Crystal & Space group & Method & Remark & Result \\
\hline
Cl8 Nb1 W1 & #5 & r2SCAN+D3(BJ) & - & unit cell volume 470.0 Å³; number of atoms in the cell 20; volume per atom 23.50 Å³ \\
Ag2 Br2 Cl1 & #12 & r2SCAN+rVV10 & - & unit cell volume (20 atoms) 500.0 Å³ \\
Ni3 P2 & #115 & r²SCAN & - & unit cell volume (Z = 1) 60.22 Å³ \\
Mo1 Nb1 W2 & #216 & PBEsol & - & unit cell volume (Z = 4) 255.4 Å³ \\
La2PtI2 & P-3m1 & r2SCAN+rVV10 & - & unit cell volume 176.4 Å³; number of formula units Z 1 \\
Nb1 Ta1 & #221 & r²SCAN & - & unit cell volume 36.06 Å³; number of formula units Z 1; volume per atom 18.03 Å³ \\
rock-salt magnesium sulfide & #225 & MACE-MPA-0 (machine-learned potential) & - & unit cell volume 141.8 Å³; number of formula units Z 4; volume per atom 17.73 Å³ \\
ordered Hg$_{0.125}$Zn$_{0.875}$S$_{0.75}$Se$_{0.25}$ & #156 & r2SCAN-L & - & unit cell volume (16 atoms) 338.9 Å³; volume per atom 21.18 Å³ \\
C2 La2 Ni1 & #139 & HSE06 & - & unit cell volume 186.8 Å³; number of atoms in the cell 10; volume per atom 18.68 Å³ \\
Mn3Fe & Pmmm & r²SCAN & - & unit cell volume (4 atoms) 52.92 Å³; volume per atom 13.23 Å³ \\
Al1 Au2 Cu1 & #65 & PBEsol & doubtful: it relaxed to a cell whose proportions differ from the given one's by over 8% & unit cell volume 119.8 Å³; number of atoms in the cell 8 \\
Ag1 Sb2 Te4 & #166 & r2SCAN+rVV10 & - & unit cell volume (hexagonal axes) 627.5 Å³; number of atoms in the cell 21 \\
Lu2 S1 & #186 & r²SCAN & - & unit cell volume (Z = 2) 140.4 Å³ \\
MgCdSe2 & P-3m1 & r2SCAN-L & - & unit cell volume 263.3 Å³; number of formula units Z 3; volume per atom 21.94 Å³ \\
Co2 La1 Zn1 & #166 & r²SCAN & - & unit cell volume (hexagonal axes, 12 atoms) 230.2 Å³; volume per atom 19.18 Å³ \\
barium sulfite & #6 & r²SCAN & - & unit cell volume (Z = 2) 166.8 Å³; volume per atom 16.68 Å³ \\